r2SCAN+rVV10 gives hexagonal KBeAs (#194) a net magnetic moment of 0.00 μB per formula unit.